Calculated properties

Within PBEsol, Mg4NiRh [Cmmm, no. 65] is found to have an elastic Debye temperature of 355.9 K. Within r²SCAN, CuCNTe [R3m, no. 160] is found to have an elastic Debye temperature of 223.9 K. Within r²SCAN, Y3Ga2Ge3 [I4cm, no. 108] is found to have an absorption of a small sphere in water (400 to 700 nm) of 13 μm²/μm³ and an absorption of a small sphere in water (700 to 1350 nm) of 4.4 μm²/μm³. Within a dielectric-dependent hybrid+SOC, LaAl0.5In0.5O3/SrTiO3 on SrTiO3(001) is found to have a hole barrier from the first layer into the second of -0.349 eV, a calculated first layer's gap of 6.431 eV and a calculated second layer's gap of 3.447 eV. Experiment gives unstrained Mn2CoAl (inverse Heusler, F-43m) a saturation moment per atom of 0.5 μB. Mn2CoAl [F-43m] (-1% uniaxial strain along [001]) was studied in HSE06, where its magnetic moment equals 2.02 μB per atom. an AlSb(100)/SrTiO3(100) stack was studied in r2SCAN+rVV10, where its work of separation equals 1.29 J/m², its shortest distance across equals 1.83 Å and its interface dipole equals 1.11 eV. Within r2SCAN+D3, amorphous Si15Ga10Se75 (remark: a learned potential made the glass) is found to have a formation energy of -0.282 eV/atom. Within r2SCAN with HSE06 band edges, Ti2AlC on ZnO(0001) (remark: this method failed its lab check) is found to have an electron barrier of -1.26 eV and a hole barrier of 3.76 eV. Within r2SCAN with HSE06 band edges, a Rh3W gate electrode on amorphous SiO2 (remark: a learned potential made the glass; doubtful) is found to have a hole barrier of 4.876 eV. Within PET-OMat-S (machine-learned potential), PdCo2PtIn2 [P3m1] (remark: without LO-TO splitting) is found to have a highest zone-center phonon of 190 cm⁻¹. Within AM05, Pb2CdSeTe2 [I4/mmm, no. 139] (remark: doubtful: it includes the strain energy of another functional's geometry) is found to have a formation energy of -0.34 eV per atom. Within r²SCAN, V5Mo2Al [I4/mmm, no. 139] is found to have a plasma frequency of 4.62 eV, a rms Fermi velocity of 4.14 ×10⁵ m/s, a resistivity times mean free path of 10.5 ×10⁻¹⁶ Ω m², a lowest plasma frequency of 4.54 eV, a highest plasma frequency of 4.79 eV and a resistivity times mean free path along best axis of 10.5 ×10⁻¹⁶ Ω m². Sr5Pd2In [I4/mcm, no. 140] was studied in r²SCAN, where its quadrupole coupling size (In) equals 6.23 MHz and its highest NQR line (In) equals 1.04 MHz. When Co2SiO4 (Pnma) is measured, the formation enthalpy is -1412 kJ/mol (olivine, 298.15 K). Within r2SCAN0, olivine cobalt orthosilicate is found to have a formation energy of -2.41 eV per atom. Within r²SCAN, SrAg(SeO3)2 [C2/c, no. 15] is found to have a mean phonon frequency (Ag) of 141 cm-1, a mean phonon frequency (Sr) of 122 cm-1, a mean phonon frequency (Se) of 246 cm-1 and a mean phonon frequency (O) of 410 cm-1. Within HSE06, the point defect Sn_Mg in MgMn2Rh3 [P4/mmm, no. 123] (1/4 substitution) is found to have a density of states within about 0.4 eV of the Fermi level of 0.526 states/eV per atom, a spin polarisation near the Fermi level of 28.05 %, a net spin moment of the cell of 39 μB and a largest spin moment on one atom of 4.223 μB.